{"compound": "RuSc₂", "space_group": "I4/mmm", "method": "PBE", "unit cell volume (6 atoms) [Å³]": 119.9, "volume per atom [Å³]": 19.98}
{"compound": "VSe", "space_group": "Cmcm", "method": "MACE-MPA-0 (machine-learned potential)", "remark": "doubtful: it relaxed to a cell whose proportions differ from the given one's by over 8%", "unit cell volume (Z = 4) [Å³]": 143.5, "volume per atom [Å³]": 17.93}
{"compound": "InAuSe₂", "space_group": "R3̄m", "method": "HSE06", "unit cell volume (hexagonal axes) [Å³]": 332.3, "number of formula units Z": 3}
{"compound": "Al₄AsP₃", "space_group": "P3m1", "method": "PBEsol", "unit cell volume [Å³]": 168.4, "number of atoms in the cell": 8}
{"compound": "TiNiGa", "space_group": "P-62m", "method": "r2SCAN+SOC", "unit cell volume (Z = 3) [Å³]": 122.7}
{"compound": "Ge₂Zn₂S₃Te", "space_group": "Cm", "method": "PBEsol", "unit cell volume [Å³]": 328.7, "number of atoms in the cell": 16, "volume per atom [Å³]": 20.55}
{"compound": "ordered scheelite-type Mo₂FeBi₃O₁₂", "method": "r2SCAN0", "unit cell volume (72 atoms) [Å³]": 982.8}
{"compound": "NiSr₆Ba₂", "space_group": "Fm3̄m", "method": "r2SCAN+rVV10", "unit cell volume (Z = 4) [Å³]": 1826}
{"compound": "AlZnRhIr", "space_group": "P4̄3m", "method": "BEEF-vdW", "unit cell volume [Å³]": 221.8, "number of formula units Z": 4}
{"compound": "TiZr₃S₈", "space_group": "R3̄m", "method": "PBEsol", "unit cell volume (hexagonal axes) [Å³]": 780.5, "number of atoms in the cell": 36}
{"compound": "ZrMgN₂", "space_group": "I4₁/amd", "method": "HSE06", "unit cell volume (Z = 4) [Å³]": 181.4, "volume per atom [Å³]": 11.34}
{"compound": "Nb₃Se", "space_group": "Pm3̄n", "method": "HSE12s+SOC", "unit cell volume (8 atoms) [Å³]": 132.7}
{"compound": "Ca4Co3C5", "space_group": "P-1", "method": "r²SCAN", "unit cell volume [Å³]": 189.2, "number of atoms in the cell": 12}
{"compound": "Sn₂GeSiO₈", "space_group": "Pmmm", "method": "r²SCAN", "unit cell volume [Å³]": 125.3, "number of formula units Z": 1, "volume per atom [Å³]": 10.44}
{"compound": "In3O", "space_group": "R-3c", "method": "r²SCAN", "unit cell volume (hexagonal axes) [Å³]": 489.9, "number of atoms in the cell": 24}
{"compound": "CoNi₂Te₂", "space_group": "Ibam", "method": "r²SCAN", "unit cell volume [Å³]": 323.8, "number of formula units Z": 4}
{"compound": "PdCo₂Sc₅", "space_group": "I4/mcm", "method": "r²SCAN", "unit cell volume [Å³]": 600.6, "number of formula units Z": 4}
{"compound": "NiPdGe₂", "space_group": "Pmc2₁", "method": "MACE-MPA-0 (machine-learned potential)", "unit cell volume (Z = 2) [Å³]": 120.5, "volume per atom [Å³]": 15.06}
{"compound": "TaPt3", "space_group": "Pm-3m", "method": "WC", "unit cell volume (4 atoms) [Å³]": 62.27}
{"compound": "Co2NiGa", "space_group": "F-43m", "method": "r²SCAN", "unit cell volume (Z = 4) [Å³]": 184.2}
{"compound": "Ga₃ZnZr₃Ge₂", "space_group": "P6̄2m", "method": "AM05", "unit cell volume [Å³]": 153.0, "number of atoms in the cell": 9}
{"compound": "Ag5InSn", "space_group": "C2/c", "method": "r²SCAN", "unit cell volume [Å³]": 537.9, "number of formula units Z": 4}
{"compound": "ZnAg₅", "space_group": "R3̄c", "method": "r²SCAN", "unit cell volume (hexagonal axes) [Å³]": 602.6, "number of atoms in the cell": 36}
{"compound": "tetragonal SrTiO3", "space_group": "I4/mcm", "method": "rigid-ion Morse (force field)", "remark": "doubtful", "unit cell volume (Z = 4) [Å³]": 241.4}